| compound | symmetry | theory | result |
|---|---|---|---|
| Al5Cu3La2 | P4mm | r²SCAN | cell volume V 191.2 Å³; number of formula units Z 1 |
| Be4BC | P4/mmm | r²SCAN | cell volume V (6 atoms) 44.04 Å³ |
| WTaCN | Cm | GGA-PBEsol | cell volume V (8 atoms) 84.08 Å³ |
| NbTaMg4N6 | C2 | PET-OMat-S (machine-learned potential) | cell volume V 301.3 Å³; number of atoms in the cell 24 |
| Cs2SiF6 | Fm-3m | r²SCAN | cell volume V (Z = 4) 701.4 Å³ |
| C5H5NO4S | P212121 | r2SCAN+rVV10 | cell volume V (64 atoms) 602.9 Å³ |
| Si2COS | Cc | GGA-PBEsol | cell volume V 313.3 Å³; number of formula units Z 4; volume per atom 15.66 Å³ |
| Hg3Mg2Zn2Se7 | P1 | GGA-PBEsol | cell volume V 364.4 Å³; number of formula units Z 1; volume per atom 26.03 Å³ |
| SrPt2Zn3 | P6/mmm | HSE | cell volume V (Z = 1) 112.3 Å³ |
| W2AlC | P63/mmc | r²SCAN | cell volume V 105.3 Å³; number of atoms in the cell 8 |
| GaMnIrFe | F-43m | r²SCAN | cell volume V (16 atoms) 216.3 Å³ |
| PtLu5Te4 | C2/m | r2SCAN+rVV10 | cell volume V (Z = 2) 542.4 Å³; volume per atom 27.12 Å³ |
| Ir2Lu2Te | R-3m | r²SCAN | cell volume V (hexagonal axes) 354.4 Å³; number of atoms in the cell 15 |
| trigonal SbI3 | - | GGA-PBEsol | cell volume V (hexagonal axes) 986.2 Å³; number of formula units Z 6 |
| FeVZr | Amm2 | r²SCAN | cell volume V (Z = 8) 377.5 Å³ |
| ScB3N4 | P-43m | r2SCAN+SOC | cell volume V 62.38 Å³; number of atoms in the cell 8 |
| Ga2AlInP3As | Pm | mBEEF | cell volume V 178.4 Å³; number of formula units Z 1 |
| V2AlC MAX phase | P63/mmc | PET-OMat-S (machine-learned potential) | cell volume V 96.11 Å³; number of atoms in the cell 8; volume per atom 12.01 Å³ |
| Al2ZnNiIr2Ti3 | Amm2 | r²SCAN | cell volume V 262.2 Å³; number of atoms in the cell 18 |
| La2MnTiO6 | Fm-3m | DFT-LDA | cell volume V (Z = 4) 441.3 Å³ |
| Ga2Mg2Se5 | P-3m1 | r2SCAN+rVV10 | cell volume V 208.7 Å³; number of formula units Z 1 |
| Cd3ZnBa | I4mm | r²SCAN | cell volume V 266.7 Å³; number of atoms in the cell 10; volume per atom 26.67 Å³ |
| GaMoO(AsO4)2 | P4cc | r2SCAN+U | cell volume V (52 atoms) 724.4 Å³ |
| SnInCuSe4 | I-4 | r2SCAN+rVV10 | cell volume V (Z = 2) 368.6 Å³ |